r2SCAN+rVV10 run on Cu₂CrTe₄ (#111) finished: states at Fermi level with spin-orbit coupling = 0.44 per eV per atom
DFT-r2SCAN run on Ni₂AuTe₃ (#164) finished: states at Fermi level with spin-orbit coupling = 0.34 per eV per atom
DFT-r2SCAN run on Sc₃MnPt₄ (#123) finished: states at Fermi level with spin-orbit coupling = 0.51 per eV per atom, cohesive energy with spin-orbit coupling = 5.61 eV/atom
DFT-r2SCAN run on Nb₂MoAu (#123) finished: states at Fermi level with spin-orbit coupling = 0.87 per eV per atom
DFT-r2SCAN run on IrGe₂ (#58) finished: states at Fermi level with spin-orbit coupling = 0.38 per eV per atom
DFT-r2SCAN run on Zr₁₃Bi₃ (#38) finished: states at Fermi level with spin-orbit coupling = 0.99 per eV per atom
DFT-r2SCAN run on Hf₃Ru₂Pd (#123) finished: states at Fermi level with spin-orbit coupling = 0.60 per eV per atom
DFT-r2SCAN run on Fe₄IrAl₅ (#47) finished: states at Fermi level with spin-orbit coupling = 0.26 per eV per atom, cohesive energy with spin-orbit coupling = 4.63 eV/atom
DFT-r2SCAN run on Mn₂Pt₉Au (#123) finished: states at Fermi level with spin-orbit coupling = 0.89 per eV per atom
DFT-r2SCAN run on NbW₂Mo₃ (#65) finished: states at Fermi level with spin-orbit coupling = 0.43 per eV per atom
DFT-r2SCAN run on Mg6AuZn (I4/mmm) finished: states at Fermi level with spin-orbit coupling = 0.31 per eV per atom
r2SCAN+rVV10 run on Sn₅Se₆ (#12) finished: states at Fermi level with spin-orbit coupling = 0.33 per eV per atom
DFT-r2SCAN run on MnIrCuGa (#216) finished: states at Fermi level with spin-orbit coupling = 0.32 per eV per atom
DFT-r2SCAN run on HfAu₃ (#139) finished: states at Fermi level with spin-orbit coupling = 0.45 per eV per atom
DFT-r2SCAN run on HfZrCu₂Ga₂ (#187) finished: states at Fermi level with spin-orbit coupling = 0.23 per eV per atom
DFT-r2SCAN run on Cu₈Au₂Ge (#12) finished: states at Fermi level with spin-orbit coupling = 0.31 per eV per atom